- Nb4W3Mn [P4/mmm]: r2SCAN formation energy relative to the convex hull 54 meV per atom, E_coh per atom 6.60 eV atom⁻¹, electronic density of states at the Fermi level N(EF) 0.65 per eV per atom, bare electronic specific heat coefficient γ 12.32 mJ/(mol K²), mass density 12.31 g/cc, formation enthalpy with spin-orbit coupling 0.013 eV atom⁻¹
- TiNi [Fd-3m, cubic]: a learned potential, quasi-harmonic to first order, at constant pressure, without any electrons' part, on a structure that the potential relaxed and DFT didn't MLIP-predicted specific heat at constant pressure at 300 K 46.6 J/(mol K) [measured: TiNi (phase not stated): heat capacity 46.75 J/(mol K) (298 K)]
- MnRu₃ [P6₃/mmc, hexagonal]: r2SCAN formation energy relative to the convex hull 35 meV per atom, E_coh per atom 5.56 eV atom⁻¹, electronic density of states at the Fermi level N(EF) 0.71 per eV per atom, bare electronic specific heat coefficient γ 6.64 mJ/(mol K²), mass density 11.03 g/cc
- C₄H₈Cl₂NpO₃ [C2/c, monoclinic]: r2SCAN+rVV10 vibrational entropy S_vib at T = 50 K 41 J/(mol K), vibrational entropy S_vib at T = 100 K 101 J/(mol K), vibrational entropy S_vib at T = 200 K 196 J/(mol K), vibrational entropy S_vib at T = 298 K 268 J/(mol K), vibrational entropy S_vib at T = 600 K 441 J/(mol K), vibrational entropy S_vib at T = 1000 K 607 J/(mol K)
- CsBe₂(BO₃)F₂ [R32, rhombohedral]: r2SCAN vibrational entropy S_vib at T = 50 K 24.3 J/(mol K), vibrational entropy S_vib at T = 100 K 57.6 J/(mol K), vibrational entropy S_vib at T = 200 K 116.1 J/(mol K), vibrational entropy S_vib at T = 298 K 165.6 J/(mol K), vibrational entropy S_vib at T = 600 K 282.6 J/(mol K), vibrational entropy S_vib at T = 1000 K 385.2 J/(mol K)
- Co₂Ni₅Pt [Immm, orthorhombic]: r2SCAN formation energy relative to the convex hull 95 meV per atom, E_coh per atom 4.76 eV atom⁻¹, electronic density of states at the Fermi level N(EF) 1.01 per eV per atom, bare electronic specific heat coefficient γ 19.04 mJ/(mol K²), mass density 11.1 g/cc, formation enthalpy with spin-orbit coupling 0.036 eV atom⁻¹
- SrMgTe2 [Pnma]: r2SCAN+rVV10 heat capacity at 50 K and constant volume 48.0 J/(mol K), heat capacity at 100 K and constant volume 76.0 J/(mol K), heat capacity at 200 K and constant volume 92.0 J/(mol K), heat capacity at 298 K and constant volume 96.0 J/(mol K), heat capacity at 600 K and constant volume 98.8 J/(mol K), heat capacity at 1000 K and constant volume 99.6 J/(mol K)
- Pd₈Pt₂Sb [C2/m, monoclinic]: r2SCAN formation energy relative to the convex hull 7 meV per atom, E_coh per atom 4.43 eV atom⁻¹, electronic density of states at the Fermi level N(EF) 1.01 per eV per atom, bare electronic specific heat coefficient γ 26.1 mJ/(mol K²), mass density 13.4 g/cc, formation enthalpy with spin-orbit coupling -0.180 eV atom⁻¹